With r2SCAN+U, we obtain for W4O7 (Fd-3m) (temperature: 300) (remark: without scattering by spins) a largest eigenvalue of κ$_{lat}$ (r2SCAN+U, phonon BTE, T = 300 K) of 20.19 W/mK, an average κ$_{L}$ at room temperature without isotope scattering (r2SCAN+U, phonon BTE) of 20.41 W/mK, a lattice thermal conductivity along the a axis at room temperature from the Boltzmann transport equation with r2SCAN+U of 20.19 W/mK, a lattice thermal conductivity along the b axis at room temperature (BTE, r2SCAN+U) of 20.19 W/mK and a r²SCAN+U Boltzmann transport lattice thermal conductivity κ$_{lat}$ along [001] at room temperature of 20.19 W/mK.